Compound	Space group	Case	Theory	Remark	Result
Ag3Ga3Al2	C2/m	-	r2SCAN	-	nearest-neighbour bond length d(Ag–Al) 2.63 Å; nearest-neighbour bond length d(Ag–Ga) 2.64 Å
TiSi on Cd2SeTe(001)	-	-	r²SCAN with HSE06 band edges	this method failed a lab check: a barrier's change between two contacts on one III–V crystal; this method failed a lab check: a barrier's change between two nitrides or other such compounds on Si or Ge	electron injection barrier -0.20 eV; hole injection barrier 1.30 eV
orthorhombic CoSe2	Pnnm	dilute Ta solute	r2SCAN	it replaces Co	ΔH_sol at saturation 2.16 eV; relaxation volume ΔV_rel 13.6 Å³ per solute atom; solute magnetic moment -0.2 μ_B
rock-salt DySb	-	electrons	HSE06	-	Seebeck coefficient at 300 K and a carrier concentration of 1e+18 cm⁻³ -4 μV K⁻¹; Seebeck coefficient at 300 K and a carrier concentration of 1e+19 cm⁻³ -4 μV K⁻¹; Seebeck coefficient at 300 K and a carrier concentration of 1e+20 cm⁻³ -5 μV K⁻¹; Seebeck coefficient at 300 K and a carrier concentration of 1e+21 cm⁻³ -8 μV K⁻¹
F-43m ScPtSb(100) on P-3m1 CaMg2Sb2(10-11)	-	-	r²SCAN+rVV10 with HSE06 band edges	-	valence-band edge of ScPtSb above that of CaMg₂Sb₂ 0.71 eV; conduction-band edge of ScPtSb above that of CaMg₂Sb₂ 0.31 eV
BaSr₃O₄	Cmmm, #65	-	rigid-ion Morse (force field)	-	volume per atom 17.9 Å^3/atom
CuGaS₂(110) covered by V₂AlC(0001)	-	-	r²SCAN+rVV10	this method failed a lab check: work of separation	interfacial work of separation 3.02 J m⁻²
cubic LaAlO₃(100)/RbI(100)	-	-	r²SCAN+rVV10 with HSE06 band edges	-	valence-band edge of LaAlO₃ above that of RbI 0.290 eV; conduction-band edge of LaAlO₃ above that of RbI 0.553 eV
C17H14Cl2O4	P-1	-	r²SCAN+rVV10	-	volume per atom 10.3 Å^3/atom
RhF₃	R3̄c, #167	O_F	HSE06	-	charge-state transition level (0/-) referenced to the VBM 2.63 eV; charge-state transition level (0/-) under the CBM 0.52 eV
CaAg₂PdF₆	C2/m, #12	-	r²SCAN+SOC	The undoped crystal's own electrons and holes change the coefficient by 10 μV/K or more up to 10¹⁸ per cm³ at 900 K, and the second set's often at heavier doping and lower temperature too. Those values hang on the gap, and on giving electrons and holes the same relaxation time. r2SCAN usually makes a gap too narrow. HSE06 gives these bands a gap of 3.35 eV; The holes are so heavy that they may hop rather than move in bands, which the calculation assumes	ratio of electrical conductivity to relaxation time along the highest-conductivity axis at 900 K without doping 0.00098 ×10¹⁸ per Ω m s; undoped conductivity-to-relaxation-time ratio in the second most conductive principal direction at 900 K 0.00035 ×10¹⁸ per Ω m s; undoped σ/τ along the least conducting axis at 900 K 0.00019 ×10¹⁸ per Ω m s
Zn₃BeSe₄	P4̄3m, #215	N_Se, growth conditions giving the lowest defect formation energy	r²SCAN with HSE06 band edges	-	formation energy in the +1 charge state with the Fermi level at the valence band maximum 4.01 eV; formation energy in the 0 charge state with the Fermi level at the valence band maximum 3.49 eV; formation energy in the -1 charge state with the Fermi level at the valence band maximum 3.64 eV